First-principles data

We ran r2SCAN meta-GGA on Cs2LiPuF6 (Fm-3m) and found that its Pu atomic magnetic moment μ(Pu) is 4.37 μB.
We ran r2SCAN meta-GGA on La5YMg6 (Cmmm) and found that its Y atomic magnetic moment μ(Y) is -0.07 μB.
When K4MnRu4(CO3)8·8H2O (P-1) is calculated with r2SCAN+U+rVV10, the Mn atomic magnetic moment μ(Mn) is 4.27 μB.
We ran r2SCAN+rVV10 on Na2PaHfTe4 (P2/m) and found that its Pa atomic magnetic moment μ(Pa) is 1.35 μB and its Hf atomic magnetic moment μ(Hf) is 0.44 μB.